Computed values

- Cd2Zn4S5Te (P3): PET-OMat-S (machine-learned potential) cell volume V 281.6 Å³, number of formula units Z 1, volume per atom 23.47 Å³
- Cs4IBr3 (Im-3m): DFT (PBE) unit cell volume 716.4 Å³, number of formula units Z 2, volume per atom 44.77 Å³
- NaW2CN2 (P63/mmc): DFT (PBE) unit cell volume 131.4 Å³, number of formula units Z 2, volume per atom 10.95 Å³
- Hg6SeSTe4 (Cm): PET-MAD-S 1.6 (machine-learned potential) unit cell volume (24 atoms) 787.8 Å³
- Cu5Zr12N18 (P-62m): DFT (r2SCAN) volume of the unit cell (35 atoms) 475.3 Å³
- K2Fe2PdO5 (Imma): DFT (r2SCAN) conventional cell volume 692.4 Å³, number of formula units Z 4
- Cu3Ga5P2Se6 (I-43m): r2SCAN+rVV10 unit-cell volume 1352 Å³, number of formula units Z 4, volume per atom 21.13 Å³
- Ga6As5Sb (P3m1): MACE-MPA-0+D3(BJ) (machine-learned potential) volume of the unit cell (12 atoms) 284.9 Å³